the (10-11) DyPtP surface (#187) was studied in RPBE, where its energy of nitrogen adsorption with the revised Perdew–Burke–Ernzerhof (RPBE) functional equals -0.28 eV.
The (010) surface of TbPtAl2 (Cmcm) was studied in RPBE, where its energy of nitrogen adsorption with the revised Perdew–Burke–Ernzerhof (RPBE) functional equals -1.50 eV.